Simulation summary

Calculations on Be$_4$ZnTe$_5$ (I$\bar{4}$m2) with HSE06 yield a calculated band gap of 2.61 eV.

Calculations on BaLaPd$_2$P$_2$ (P$\bar{3}$m1) (at 1.5 gigapascals) with MS0 yield a density of states within about 0.2 eV of the Fermi level of 0.243 states/eV per atom.

Calculations on the (100) surface of HfZrMnRh (P4mm) (ending in MnRh over HfZr) with r2SCAN yield a work function of 4.12 eV.

With r2SCAN, we obtain for Cu3Au2Ga2 (C2/m) a nearest neighbours (Cu–Cu) of 2.46 Å, a nearest neighbours (Cu–Ga) of 2.56 Å and a nearest neighbours (Cu–Au) of 2.67 Å.

With r²SCAN+U, we obtain for Ba$_4$FeTi$_2$O$_{10}$ (Cmce) a field gradient Vzz (Fe) of 14.4 ×10²¹ V/m², a field gradient's asymmetry (Fe) of 0.22, a field gradient Vzz (Ti) of -0.30 ×10²¹ V/m², a field gradient's asymmetry (Ti) of 0.91, a quadrupole coupling size (Ti) of 1.81 MHz and a highest NQR line (Ti) of 0.353 MHz.

With r2SCAN, we obtain for LaAgNiZn (R3m) (lattice fixed to that of LaRhNiZn) a density of states within about 0.2 eV of the Fermi level of 0.579 states/eV per atom, a mean Fermi velocity of 4.507 10⁵ m/s, a Drude plasma energy (mean over directions) of 4.588 eV, a Drude plasma energy (in the basal plane) of 5.144 eV, a Drude plasma energy (along c) of 3.197 eV and a resistivity times mean free path, ρλ (mean over directions) of 13.12 10⁻¹⁶ Ω m².

With r2SCAN, we obtain for CrBrI$_2$ (Amm2) (remark: not the ground state; doubtful: it includes the strain energy of another functional's geometry) an energy relative to the Ama2 structure of -1.74 meV/atom.

With r2SCAN, we obtain for a (102)-oriented surface of Mn$_4$Ir$_3$Al (P4/mmm) a work function of 4.13 eV.

With r2SCAN, we obtain for Mg$_6$AgGa$_5$ (Cmmm) a bulk modulus of 57 GPa.

Calculations on Ti$_2$CoP (Amm2) with PBEsol+DMFT yield a largest lasting moment of a d shell in the paramagnet of 0.228 μB, a largest instantaneous moment of a d shell of 1.627 μB and a mass enhancement of the quasiparticles of 1.272.

Calculations on spinel-type dipotassium tetracyanozincate with RPBE yield a bulk modulus of 14 GPa.

Calculations on lithium permanganate (Cmcm) with r2SCAN yield a field gradient Vzz (Li) of -0.023 ×10²¹ V/m², a field gradient's asymmetry (Li) of 0.60, a quadrupole coupling size (Li) of 0.022 MHz, a highest NQR line (Li) of 0.012 MHz, a field gradient Vzz (Mn) of -0.83 ×10²¹ V/m² and a field gradient's asymmetry (Mn) of 0.86.

Calculations on Mn$_3$VO$_6$ (Cmc2$_1$) with r²SCAN+U yield an energy above hull of 44 meV/atom and a density of 4.46 g/cm³.

With r2SCAN, we obtain for Sr$_2$CaPt$_7$B$_2$ (R$\bar{3}$m) a field gradient Vzz (Sr) of -0.84 ×10²¹ V/m², a field gradient's asymmetry (Sr) of 0.00, a quadrupole coupling size (Sr) of 6.22 MHz, a highest NQR line (Sr) of 1.04 MHz, a field gradient Vzz (Ca) of 3.57 ×10²¹ V/m² and a field gradient's asymmetry (Ca) of 0.00.

Calculations on a (100)-oriented surface of LaPdSb$_2$ (P4/nmm) (8.9 Å thick film) with HSEsol yield a density of states within about 0.2 eV of the Fermi level of 0.573 states/eV per atom.

Calculations on Ta$_2$Al (I4/mmm) with HSEsol+SOC yield a lowest optical phonon at the zone centre (negative if imaginary) of 147.0 cm⁻¹.

With r2SCAN, we obtain for the (310) surface of Zr5Te4 (I4/m) (ending in Te (out of ZrTe) over Zr, Te, Zr (out of ZrTe) and Zr) a surface energy of 0.67 J/m2.

With r2SCAN, we obtain for WPt2Au (P4/mmm) a mean Bader charge (W) of 1.11 e, a mean Bader charge (Pt) of -0.52 e and a mean Bader charge (Au) of -0.08 e.

Calculations on N$_{\mathrm{O}}$ in SrB$_2$MnO$_6$ (R$\bar{3}$) (1/24 substitution) with WC (remark: doubtful: it includes the strain energy of another functional's geometry) yield a substitution energy of 4.10 eV.

Calculations on conduction-band electrons in SmBi$_2$O$_4$Cl (P4/mmm) with HSE06 yield a Seebeck coefficient at 300 K (doping 1e+18 per cm³) of -341 μV/K, a Seebeck coefficient at 300 K (doping 1e+19 per cm³) of -158 μV/K and a Seebeck coefficient at 300 K (doping 1e+20 per cm³) of -44 μV/K.

Calculations on cristobalite-type aluminium orthophosphate (I$\bar{4}$) (+2.25% [100] uniaxial strain) with HSE06 (remark: doubtful: two programs disagree under PBEsol) yield a mean distance to the nearest neighbour of 1.554 Å and a longest distance from P to its first shell of neighbours of 1.519 Å.

Calculations on Sr2Au5Sb3 (Ibam) with r²SCAN+rVV10 yield a volume of 24.3 Å³/atom.

With r2SCAN, we obtain for Ca$_2$Pd$_3$As$_2$ (C2/m) a permittivity at 633 nm (ε1) of 1.4 and a permittivity at 633 nm (ε2) of 14.

Calculations on ScFe2B2C (I4/mmm) with r2SCAN yield a mean Bader basin volume (Sc) of 9.9 Å³, a mean Bader basin volume (Fe) of 11.4 Å³, a mean Bader basin volume (B) of 7.5 Å³ and a mean Bader basin volume (C) of 14.5 Å³.

With r2SCAN, we obtain for Na$_2$GaF$_5$ (Cmcm) an electrons per atom (filled shells, Ga 4s) of 0.4, a band centre from the valence band top (filled shells, Ga 4s) of -4.65 eV, an electrons per atom (filled shells, Ga 4p) of 0.6, a band centre from the valence band top (filled shells, Ga 4p) of -2.54 eV, an electrons per atom (filled shells, F 2p) of 5.7 and a band centre from the valence band top (filled shells, F 2p) of -1.15 eV.

Calculations on KNa$_2$BO$_3$ (Pmmn) with r2SCAN yield a formation energy of -2.15 eV/atom.

With r2SCAN, we obtain for VMnFe$_4$ (P2/c) a states at the Fermi level of 0.64 per eV per atom.

Calculations on MgRhCo2C (P4/mmm) (+0.75% biaxial strain in the (001) plane) with PBEsol yield a calculated band gap of 0.00 eV.

Calculations on Al on Si's site in Cu2HgSiTe3S (Cm) (in the growth that favours it most) with r²SCAN+rVV10 with HSE06 band edges yield a formation energy with Fermi level in mid gap of 0.53 eV.

With r²SCAN+U, we obtain for MnNbVO$_6$ (Pca2$_1$) an electrons per atom (filled shells, Mn 3d) of 5.1, a band centre from the valence band top (filled shells, Mn 3d) of -2.45 eV, an electrons per atom (filled shells, Nb 4d) of 2.5, a band centre from the valence band top (filled shells, Nb 4d) of -4.91 eV, an electrons per atom (filled shells, V 3d) of 2.8 and a band centre from the valence band top (filled shells, V 3d) of -4.38 eV.

Calculations on conduction-band electrons in CsGa$_7$ (R$\bar{3}$m) with HSE06+SOC yield a Seebeck coefficient at 600 K (doping 1e+18 per cm³) of -44 μV/K, a Seebeck coefficient at 600 K (doping 1e+19 per cm³) of -44 μV/K, a Seebeck coefficient at 600 K (doping 1e+20 per cm³) of -43 μV/K and a Seebeck coefficient at 600 K (doping 1e+21 per cm³) of -26 μV/K.

With r2SCAN, we obtain for Mg$_5$ZnO$_6$ (C2/m) an electron density of states mass of 0.35 m_e, an effective density of conduction states at 300 K of 5.3e+18 per cm³, a distance to the next conduction band of 3.48 eV, a hole mass of 1.5 m_e, a hole density of states mass of 2.0 m_e and an effective density of valence states at 300 K of 7.3e+19 per cm³.